Computed values

r²SCAN+rVV10 run on PbBi2Te2S2 bilayer (remark: this method failed a lab check: work of separation) finished: work of adhesion (Wad) = 0.295 J m-2
r²SCAN+rVV10 run on (100)-oriented F3GaH3N surface in Aem2, terminated by a half layer of F over H2F finished: calculated surface bandgap Eg = 5.73 eV
r²SCAN run on AlBi2Ti4 in I4/mcm finished: bandgap calculated with spin–orbit coupling (SOC) = 0.00 eV
r²SCAN run on Sc8CO3N3 in R-3m finished: plasma frequency ωp = 3.72 eV, Fermi velocity vF (rms) = 4.61 ×10⁵ m/s, ρ·λ = 17.2 ×10⁻¹⁶ Ω m², smallest intraband plasma frequency = 3.65 eV, maximum Drude plasma frequency = 3.88 eV, ρλ product along the best axis = 16.2 ×10⁻¹⁶ Ω m²
r²SCAN run on Y2RhGa3 in Cm, (100) surface, ending in Y over RhGa and, on the other side, ending in Y over Ga finished: avg. surface energy γs = 1.51 J m-2, mean direction-averaged surface stress (tensile positive) = 2.1 N/m
r²SCAN+rVV10 run on amorphous Si oxynitride with 59% N (remark: a learned potential made the glass) finished: density ρ = 2.79 g/cm³
r²SCAN run on Pd2Zr in I4/mmm finished: Zr 4d PDOS at EF (states/eV/Zr atom) = 0.86, Pd 4d PDOS at EF (states/eV/Pd atom) = 0.16
HSE06, on the structure from r²SCAN+U, of the electrons alone, at long wavelengths run on Fe2TiO5 (ferric titanate) in P-1 finished: optical index n = 2.420, birefringence Δn = 0.109; vs lab value: Fe2TiO5 (pseudobrookite, Cmcm): refractive index = 2.39 (at 589 nm)
r²SCAN+rVV10 run on Bi5La3Ti in P63/mcm finished: ρλ figure of merit along the worst transport axis = 62.0 ×10⁻¹⁶ Ω m²
r²SCAN+rVV10 run on C11H10O5 in P21 finished: electron effective mass mn* (density of states) = 11 m_0, Nc at 300 K = 9.7e+20 per cm³, energy separation between the two lowest conduction bands = 0.00 eV, mh = 5.5 m_0, density of states effective mass of holes = 7.6 m_0, Nv at 300 K = 5.2e+20 per cm³
r²SCAN run on Al3CrTi4 in P4/mmm finished: incompressibility = 124 GPa
r²SCAN run on Ir3RhSi4Zr2 in P-4m2 finished: Ir–Si nearest-neighbor distance = 2.30 Å, Rh–Si nearest-neighbor distance = 2.39 Å, Zr–Ir nearest-neighbor distance = 3.06 Å